Calculated properties

According to r2SCAN+rVV10, As2S3 (No. 164) has a net moment of 0.00 μB/formula unit.